Calculated properties

## hexagonal Mg2Ni [P6222]
PET-OMat-S (machine-learned potential) results
volume of the conventional unit cell: 305.6 Å³
number of atoms in the cell: 18

## Ac4Ni4Hf3Sn4F8 [P3m1]
HSE06 results
volume of the conventional unit cell (Z = 1): 428.0 Å³